Computed values

Formula	Functional	Mean linear thermal expansion (100 K) [ppm/K]	Mean linear thermal expansion (200 K) [ppm/K]	Mean linear thermal expansion (300 K) [ppm/K]	Mean linear thermal expansion (400 K) [ppm/K]	Mean linear thermal expansion (500 K) [ppm/K]	Mean linear thermal expansion (700 K) [ppm/K]
ilmenite-type MnNiO<sub>3</sub>	r2SCAN+U	2.1	5.1	7.0	8.0	8.5	9.1